## CuZnGaSe3 (Cm), Cu vacancy, in the growth that favours it most
r2SCAN with HSE06 band edges results
ΔE_f(q = 0) with the Fermi energy at the VBM: 0.48 eV
ΔE_f(q = -1) with the Fermi energy at the VBM: 0.53 eV

## magnesium imide (#175), O-for-N substitution, Wyckoff position 6j (0.14, 0.63, 0), chemical potentials set by the decomposition products
r2SCAN with HSE06 band edges results
ΔE_f(q = -1) with the Fermi energy at the VBM: 4.42 eV

## BiAl2S4 (#126), O-for-S substitution, growth conditions giving the lowest defect formation energy
r2SCAN with HSE06 band edges results
remark: further charges may be stable
ΔE_f(q = 0) with the Fermi energy at the VBM: 1.12 eV

## MgHgS2 (P3m1), Li on Mg's site, in the growth that favours it most
r2SCAN with HSE06 band edges results
ΔE_f(q = +3) with the Fermi energy at the VBM: -0.13 eV
ΔE_f(q = +1) with the Fermi energy at the VBM: 0.62 eV
ΔE_f(q = -1) with the Fermi energy at the VBM: 1.11 eV

## K3BAs2 (C2/c), O on As's site, in the growth that favours it most
r2SCAN+rVV10 with HSE06 band edges results
ΔE_f(q = +1) with the Fermi energy at the VBM: -0.25 eV
ΔE_f(q = 0) with the Fermi energy at the VBM: 1.46 eV
ΔE_f(q = -1) with the Fermi energy at the VBM: 3.39 eV

## SrBiO2Br (#63), Tm-for-Bi substitution, growth conditions giving the lowest defect formation energy
r2SCAN with HSE06 band edges results
ΔE_f(q = +2) with the Fermi energy at the VBM: 1.04 eV
ΔE_f(q = +1) with the Fermi energy at the VBM: 0.46 eV
ΔE_f(q = 0) with the Fermi energy at the VBM: 0.94 eV

## rocksalt lead selenide (#225), As-for-Se substitution, growth conditions giving the lowest defect formation energy
r2SCAN+rVV10 with HSE06 band edges results
ΔE_f(q = 0) with the Fermi energy at the VBM: 0.52 eV
ΔE_f(q = -1) with the Fermi energy at the VBM: 0.52 eV

## ErCuS2 (Pnma), Sm on Er's site, in the growth that favours it most
r2SCAN with HSE06 band edges results
ΔE_f(q = 0) with the Fermi energy at the VBM: 0.22 eV
ΔE_f(q = -1) with the Fermi energy at the VBM: 3.21 eV
ΔE_f(q = -2) with the Fermi energy at the VBM: 6.20 eV

## ordered Mg0.8Cd0.2S (#119), Mg vacancy defect, Wyckoff position 4e (0, 0, 0.4), at the chemical potential limit most favorable to the defect
r2SCAN with HSE06 band edges results
remark: further charges may be stable
ΔE_f(q = +4) with the Fermi energy at the VBM: 0.68 eV
ΔE_f(q = +3) with the Fermi energy at the VBM: 0.86 eV
ΔE_f(q = +2) with the Fermi energy at the VBM: 0.90 eV
ΔE_f(q = +1) with the Fermi energy at the VBM: 2.32 eV
ΔE_f(q = 0) with the Fermi energy at the VBM: 3.09 eV
ΔE_f(q = -1) with the Fermi energy at the VBM: 3.90 eV

## SbO2F (#9), interstitial F, Δμ from equilibrium with the host's decomposition products
r2SCAN with HSE06 band edges results
remark: further charges may be stable
ΔE_f(q = 0) with the Fermi energy at the VBM: 3.05 eV
ΔE_f(q = -1) with the Fermi energy at the VBM: 4.82 eV

## Y3Ga5O12 garnet, Si-for-Ga substitution, Wyckoff position 24d at (0.38, 0, 0.25), chemical potential limit that minimizes the defect formation energy
r2SCAN with HSE06 band edges results
ΔE_f(q = +1) with the Fermi energy at the VBM: -3.90 eV
ΔE_f(q = 0) with the Fermi energy at the VBM: 1.41 eV

## Cd3ZnTe4 (P-43m), In on Cd's site, in the growth that favours it most
r2SCAN+rVV10 with HSE06 band edges results
ΔE_f(q = +1) with the Fermi energy at the VBM: -0.78 eV
ΔE_f(q = 0) with the Fermi energy at the VBM: 0.92 eV
ΔE_f(q = -1) with the Fermi energy at the VBM: 2.73 eV

## Na4GeO4 (P-1), C on O's site, site 2i at 0.35 0.85 0.93, in the growth that favours it most
r2SCAN with HSE06 band edges results
ΔE_f(q = +4) with the Fermi energy at the VBM: -3.88 eV
ΔE_f(q = +3) with the Fermi energy at the VBM: -3.02 eV
ΔE_f(q = +1) with the Fermi energy at the VBM: 0.83 eV
ΔE_f(q = 0) with the Fermi energy at the VBM: 3.50 eV
ΔE_f(q = -1) with the Fermi energy at the VBM: 7.40 eV

## Ba2Si5N8 (#31), H at an interstitial site, growth conditions giving the lowest defect formation energy
r2SCAN with HSE06 band edges results
ΔE_f(q = +1) with the Fermi energy at the VBM: -0.43 eV
ΔE_f(q = 0) with the Fermi energy at the VBM: 3.04 eV
ΔE_f(q = -1) with the Fermi energy at the VBM: 4.81 eV

## BiSiTe3 (P-31m), Se on Te's site, in the growth that favours it most
r2SCAN+rVV10 with HSE06 band edges results
ΔE_f(q = 0) with the Fermi energy at the VBM: 0.07 eV
ΔE_f(q = -1) with the Fermi energy at the VBM: 1.47 eV
ΔE_f(q = -2) with the Fermi energy at the VBM: 2.41 eV

## GaAlO3 (R32), O vacancy, site 9e at 0.71 0 0.5, in the growth that favours it most
r2SCAN with HSE06 band edges results
ΔE_f(q = +2) with the Fermi energy at the VBM: -4.16 eV
ΔE_f(q = +1) with the Fermi energy at the VBM: -0.96 eV
ΔE_f(q = 0) with the Fermi energy at the VBM: 2.04 eV
ΔE_f(q = -1) with the Fermi energy at the VBM: 8.07 eV
ΔE_f(q = -2) with the Fermi energy at the VBM: 14.22 eV

## Mg2ZnSe2S (#36), Se on the S site, growth conditions giving the lowest defect formation energy
r2SCAN with HSE06 band edges results
remark: Its formation energy is below zero at every Fermi level, so either the crystal takes up this defect in bulk, or a competing phase that would limit it isn't listed
ΔE_f(q = +1) with the Fermi energy at the VBM: -0.14 eV
ΔE_f(q = 0) with the Fermi energy at the VBM: -0.11 eV

## low-temperature monoclinic bismuth phosphate, H at an interstitial site, growth conditions giving the lowest defect formation energy
r2SCAN with HSE06 band edges results
ΔE_f(q = +1) with the Fermi energy at the VBM: -2.24 eV
ΔE_f(q = -1) with the Fermi energy at the VBM: 6.39 eV

## Ba2YAlSe5 (#2), F-for-Se substitution, 2i, frac. coords. 0.01 0.76 0.51, growth conditions minimizing the defect's E_form
r2SCAN+rVV10 with HSE06 band edges results
ΔE_f(q = +1) with the Fermi energy at the VBM: -1.12 eV
ΔE_f(q = 0) with the Fermi energy at the VBM: 1.36 eV
ΔE_f(q = -1) with the Fermi energy at the VBM: 4.49 eV

## Ba3Al(BO3)3 (#148), N-for-O substitution, Wyckoff site 18f, x = 0.03, y = 0.89, z = 0.13, optimal growth conditions for forming this defect
r2SCAN with HSE06 band edges results
ΔE_f(q = +1) with the Fermi energy at the VBM: 1.82 eV
ΔE_f(q = 0) with the Fermi energy at the VBM: 2.38 eV
ΔE_f(q = -1) with the Fermi energy at the VBM: 5.09 eV

## ordered Cd0.8Zn0.2S (#160), In-for-Cd substitution, at (0, 0, 0.4) on Wyckoff site 3a, growth optimized to form this defect
r2SCAN with HSE06 band edges results
ΔE_f(q = +1) with the Fermi energy at the VBM: -1.70 eV
ΔE_f(q = 0) with the Fermi energy at the VBM: 0.47 eV

## SnGeS3 (#14), Sb-for-Ge substitution, growth conditions giving the lowest defect formation energy
r2SCAN+rVV10 with HSE06 band edges results
ΔE_f(q = +1) with the Fermi energy at the VBM: 0.67 eV
ΔE_f(q = -1) with the Fermi energy at the VBM: 2.05 eV

## wurtzite GaN (P63mc), Ga on N's site, in the growth that favours it most
r2SCAN with HSE06 band edges results
remark: further charges may be stable
ΔE_f(q = -2) with the Fermi energy at the VBM: 12.42 eV

## BiSc(BO3)2 (#148), H at an interstitial site, growth conditions giving the lowest defect formation energy
r2SCAN with HSE06 band edges results
ΔE_f(q = +1) with the Fermi energy at the VBM: -1.30 eV
ΔE_f(q = -1) with the Fermi energy at the VBM: 5.03 eV

## C2H10N2O6P2Zn2 (#14), N vacancy defect, Δμ from equilibrium with the host's decomposition products
r2SCAN+rVV10 with HSE06 band edges results
ΔE_f(q = +1) with the Fermi energy at the VBM: -1.48 eV
ΔE_f(q = 0) with the Fermi energy at the VBM: 2.67 eV
ΔE_f(q = -1) with the Fermi energy at the VBM: 5.86 eV

## CdSc2Se4 (Fd-3m), Cd on Sc's site, in the growth that favours it most
r2SCAN+rVV10 with HSE06 band edges results
ΔE_f(q = 0) with the Fermi energy at the VBM: 1.36 eV
ΔE_f(q = -1) with the Fermi energy at the VBM: 1.40 eV

## scandium(III) sulfide (#2), Sc vacancy defect, 2i, frac. coords. 0.33 0.75 0.75, growth conditions minimizing the defect's E_form
r2SCAN with HSE06 band edges results
remark: further charges may be stable
ΔE_f(q = +1) with the Fermi energy at the VBM: 2.35 eV
ΔE_f(q = -1) with the Fermi energy at the VBM: 3.49 eV
ΔE_f(q = -3) with the Fermi energy at the VBM: 4.64 eV

## CdGaSbS (R3m), interstitial H, in the growth that favours it most
r2SCAN+rVV10 with HSE06 band edges results
ΔE_f(q = +1) with the Fermi energy at the VBM: 1.44 eV
ΔE_f(q = -1) with the Fermi energy at the VBM: 2.59 eV

## C9H7NO4Zn (C2/c), O vacancy, site 8f at 0.06 0.1 0.57, in equilibrium with the phases into which the crystal would decompose
r2SCAN+rVV10 with HSE06 band edges results
ΔE_f(q = +2) with the Fermi energy at the VBM: -0.66 eV
ΔE_f(q = +1) with the Fermi energy at the VBM: -0.08 eV
ΔE_f(q = 0) with the Fermi energy at the VBM: 1.93 eV
ΔE_f(q = -1) with the Fermi energy at the VBM: 6.10 eV

## ScTiSbO6 (#163), Al-for-Ti substitution, growth conditions giving the lowest defect formation energy
r2SCAN with HSE06 band edges results
remark: further charges may be stable
ΔE_f(q = -1) with the Fermi energy at the VBM: 2.35 eV

## ordered CdSn0.5Ge0.5P2 (#82), In-for-Cd substitution, at (0, 0, 0) on Wyckoff site 2a, growth optimized to form this defect
r2SCAN with HSE06 band edges results
remark: further charges may be stable
ΔE_f(q = +1) with the Fermi energy at the VBM: -0.71 eV
ΔE_f(q = 0) with the Fermi energy at the VBM: 0.68 eV

## Ga4As3P (P-43m), interstitial H, in the growth that favours it most
r2SCAN with HSE06 band edges results
ΔE_f(q = +1) with the Fermi energy at the VBM: 1.25 eV
ΔE_f(q = 0) with the Fermi energy at the VBM: 2.56 eV
ΔE_f(q = -1) with the Fermi energy at the VBM: 3.30 eV